DFT results

DFT-r2SCAN predicts that CrMnCuAu (I-4m2) (remark: metallic, and in good metals electrons carry most of the heat) has a B/G ratio of 2.07, a speed of sound (longitudinal) of 4.37 km/s, a shear-wave speed cs of 2.37 km/s, a vm of 2.64 km/s, a Debye temperature TD of 322 K and a κL,min of 0.85 W/(m·K).